Calculated properties

According to DFT (PBE), BeZn3S4 (P3m1) has a unit cell volume of 150.3 Å³ and a number of formula units Z of 1.

According to PBE+D3(BJ), AsClTa (P63mc, No. 186) has a unit cell volume (Z = 2) of 117.3 Å³.

According to GFN1-xTB (tight binding), Ga3InP4 (R3m, No. 160) has a unit cell volume (hexagonal axes) of 555.6 Å³, a number of formula units Z of 3 and a volume per atom of 23.15 Å³.

According to DFT (PBE), As2EuIn2 (P63/mmc, No. 194) has a unit cell volume (10 atoms) of 285.2 Å³.

At the DFT (r2SCAN) level, Ni3S8Zr4 (P3m1, No. 156) shows a unit cell volume of 271.8 Å³, a number of atoms in the cell of 15 and a volume per atom of 18.12 Å³.

At the PET-OMat-S (machine-learned potential) level, chalcopyrite AlCuS2 (I-42d, No. 122) shows a unit cell volume of 299.3 Å³, a number of formula units Z of 4 and a volume per atom of 18.70 Å³.

According to DFT (r2SCAN), Ba3Pt7Au8 (P-62m) has a unit cell volume (Z = 1) of 373.0 Å³ and a volume per atom of 20.72 Å³.

At the PET-OMat-S (machine-learned potential) level, GaInN3Sc (Pm, No. 6) shows a unit cell volume of 142.6 Å³, a number of formula units Z of 2 and a volume per atom of 11.88 Å³.